First-principles data

formula  symmetry  system  method  remark  result
non-crystalline indium silicon tin oxide (Si/(In+Si+Sn) = 0.1, Sn/(In+Si+Sn) = 0.06)  -  -  r2SCAN+rVV10  a learned potential made the glass  harmonic phonon specific heat at 500 K 0.439 J/(g K); harmonic phonon specific heat at 600 K 0.453 J/(g K)
La₂O₂S(011̄1) with a SrS₂(100) overlayer  -  -  r2SCAN+rVV10  -  work of separation 0.72 J m-2; closest atomic contact across the interface 2.52 Å; dipole-induced potential shift at the interface 0.67 eV
Hf₂Ni₂AlAs  I4̄2d  -  DD-r2SCANH  -  calculated E_gap 0.83 eV
Ta₂MoO₆(100) surface  C2/m  outermost layer Mo, subsurface O, from the bulk band edges  DFT-r2SCAN  -  VBM depth below vacuum 4.10 eV